Simulation summary

(11-20) Co3PdNi2 surface (P3m1, No. 156), film thickness 6.3 Å | SOGGA | work function φ 4.51 eV
(100) Cs4KBi4 surface (C2/m, No. 12) | r²SCAN+rVV10 | work function φ 1.71 eV
Ca2RhZn6 (R-3m), (11-20) surface | r2SCAN | work function φ 3.62 eV
Ti6In2N (Fm-3m), (111) surface, 14.3 Å film | HSE06 | work function φ 4.57 eV
Y8SiSe4S3 (R-3m), (01-12) surface, ending in Y4SiSe2S over 2 Y | r2SCAN | work function φ 2.76 eV
(010) Cr4Ni surface (Fmmm, No. 69), film thickness 3.9 Å | r2SCAN | work function φ 4.81 eV
(001) Rh2Sn surface (Pnma, No. 62), outermost layer Rh, subsurface Sn | r2SCAN | work function φ 4.58 eV
Mg2Sc3Ni2, (110) film, about 11 Å thick (on the ordered crystal's own axes), with In for the outermost Mg | LDA | work function φ 4.11 eV